First-principles data

Task: estimate the PBEsol result for CrTa2Si2C5 (P3m1) (remark: doubtful).
Answer: magnetic moment per atom 0.02 μ_B/atom

Task: estimate the r2SCAN+rVV10 result for amorphous In12Te88 (remark: a learned potential made the glass).
Answer: mass density 5.776 g/cc, Young's modulus E 19.762 GPa, average coordination number Z 2.647, bond length (mean) 2.864 angstrom and E_form -0.006 eV atom⁻¹

Task: estimate the r2SCAN result for ZnWNbTi (P4mm).
Answer: unscreened plasma frequency 3.90 eV, √⟨v_F²⟩ 3.28 ×10⁵ m/s, figure of merit ρ0λ 11.4 ×10⁻¹⁶ Ω m², lowest plasma frequency ωp 3.57 eV, plasma frequency along the direction where it is highest 4.06 eV and product of resistivity and electron mean free path along the most favourable axis 10.2 ×10⁻¹⁶ Ω m²

Q: What does r2SCAN give for Al4Au5 (Immm)?
A: The enthalpy of formation is -0.30 eV atom⁻¹.

Task: estimate the r2SCAN with HSE06 band edges result for an O-site vacancy in KZrHP2O8 (P2/c) (at (x, y, z) = (0.25, 0.29, 0.21), Wyckoff 4g) (remark: further charges may be stable).
Answer: no-phonon line energy for electron trapping by the defect in charge state +1 3.34 eV, lattice relaxation energy for electron capture by the +1 charge state 1.80 eV, average phonon energy for electron capture in charge state +1 100 meV, classical barrier for electron capture by multiphonon emission at a center of charge +1 0.33 eV, vertical emission energy for radiative electron capture by the +1 state 1.53 eV and spectral width of the emission at T = 300 K (e⁻ capture, initial q = +1) 1.02 eV

Q: What does r2SCAN+D3(BJ)-ATM give for VTiSiC3 (P3m1) (at 1.5 GPa)?
A: The mean atomic volume is 11.4 Å^3/atom.

Task: estimate the r2SCAN result for AlCu2BS4 (I-4).
Answer: hole Fröhlich coupling constant 0.54 and dimensionless Fröhlich coupling strength for conduction electrons 0.33

Task: estimate the r2SCAN result for Ag11La3 (Immm).
Answer: bulk modulus B 77 GPa

Task: estimate the r2SCAN+rVV10 result for In2Te2S (C2/m).
Answer: mean Bader atomic volume of indium 21.7 Å³, mean Bader atomic volume of tellurium 47.4 Å³ and mean Bader atomic volume of sulfur 34.6 Å³

Q: What does HSE06+D3(BJ) give for V2Se (P4/nmm) (using the Ta2Se cell parameters)?
A: The computed band gap is 0.00 eV.

Q: What does r2SCAN+rVV10 give for Bi4AgLa2 (P-4m2)?
A: The lightness (L*) is 71, the CIE a* is 0.00, the CIELAB b* (+ yellow, − blue) is -2 and the CIELAB chroma C* is 2.

Task: estimate the r2SCAN result for the (01-12) facet of ZnCo4Si3 (R3) (outermost layer CoSi, subsurface Co).
Answer: workfunction 4.50 eV

Q: What does PET-OMAD-S+D3(BJ) (machine-learned potential) give for Al4P3As (R3m)?
A: The lowest zone-centre optic mode frequency (negative when imaginary) is 61.19 cm⁻¹, the lattice thermal conductivity at 300 K, averaged over x, y and z is 40.88 W m⁻¹ K⁻¹, the κph(300 K) perpendicular to the c axis is 48.82 W m⁻¹ K⁻¹ and the average κL at 300 K (isotopically pure) is 40.88 W m⁻¹ K⁻¹.

Task: estimate the SevenNet-0 (machine-learned potential) result for Ru4AgIr2 (Imm2) (remark: doubtful: it relaxed to a cell whose proportions differ from the given one's by over 8%).
Answer: enthalpy of formation 0.18 eV atom⁻¹

Task: estimate the HISS result for AlIr3V2 (P4/mmm).
Answer: average DOS within approximately ±0.4 eV of the Fermi level 0.510 states/eV per atom

Q: What does r2SCAN give for In3Ga5N6As2 (P3m1)?
A: The average DOS within approximately ±0.4 eV of the Fermi level is 0.094 states/eV per atom.

Task: estimate the r2SCAN result for Cr4AlAgSe8 (F-43m).
Answer: magnetization 0.46 T

Task: estimate the PBE0 result for a H interstitial neighboring a N-for-O substitution in HfSiO4 (I41/amd).
Answer: metastable (2+/+) defect level above the top of the valence band 1.58 eV and metastable (+/0) defect level above the top of the valence band 1.53 eV

Task: estimate the r2SCAN+rVV10 result for LiBa2AlGe2 (Ibam).
Answer: magnetic moment per atom 0.00 μ_B/atom

Task: estimate the r2SCAN with HSE06 band edges result for a F-for-O substitution in zincospiroffite (Zn2Te3O8) (8f (0.2, 0.39, 0.19)).
Answer: zero-phonon transition energy for hole capture by the q = -1 defect 2.95 eV, structural relaxation energy after a defect of charge -1 captures a hole 0.97 eV, average phonon energy for hole capture in charge state -1 48 meV, classical NMP hole-capture barrier (initial charge state -1) 1.02 eV, photoluminescence peak energy for radiative recombination of a valence-band hole with the defect in charge state -1 1.98 eV and FWHM at 300 K of the luminescence from hole capture by a centre of charge -1 0.59 eV

Task: estimate the HSE06 + spin-orbit coupling result for electrons in Ba2Sr2As2O (I4/mmm).
Answer: highest power factor normalised by the relaxation time at 300 K 2.7 ×10¹⁰ W/(m K² s), highest power factor normalised by the relaxation time at 600 K 7.2 ×10¹⁰ W/(m K² s) and highest power factor normalised by the relaxation time at 900 K 12 ×10¹⁰ W/(m K² s)

Q: What does r2SCAN+D3(BJ) give for KBrF2 (P63/mmc) (remark: without LO-TO splitting)?
A: The highest-frequency Γ mode without LO–TO splitting is 513 cm⁻¹.

Q: What does r2SCAN give for CaSr5GeO8 (Immm)?
A: The mean electronic dielectric constant ε∞ is 3.419 and the static refractive index n(0) averaged over directions is 1.849.

Task: estimate the HSE06 result for Be2SnGeAs4 (I-4) (-1% biaxial strain in the (001) plane) (remark: without LO-TO splitting).
Answer: highest-frequency Γ mode without LO–TO splitting 564 cm⁻¹